r2SCAN+rVV10 run on Ca₃PI₃ in I4₁32 finished: density-of-states mass of conduction electrons = 0.99 mₑ, effective density of states in the conduction band at room temperature = 2.5e+19 cm⁻³, energy separation between the two lowest conduction bands = 0.00 eV, effective mass of a hole (m*h) = 11 mₑ, hole DOS effective mass = 8.7 mₑ, effective density of states in the valence band at room temperature = 6.4e+20 cm⁻³
DFT-r2SCAN run on Pt₃B in P6₃22 finished: D(EF) = 0.32 per eV per atom
DFT-r2SCAN run on NbPdS₂ in P6₃/mmc finished: EFG tensor eigenvalue Vzz for Nb = -8.09 ×10²¹ V/m², EFG asymmetry (Nb) = 0.00, magnitude of e²qQ/h at the Nb site = 62.6 MHz, Nb NQR frequency ν_NQR (highest line) = 10.4 MHz, EFG tensor eigenvalue Vzz for S = 2.57 ×10²¹ V/m², EFG asymmetry (S) = 0.00
r2SCAN with HSE06 band edges run on Na₁₄Cd₂O₉ in P3̄, Oᵢ defect finished: emission FWHM at room temperature for electron capture in charge state +1 = 0.48 eV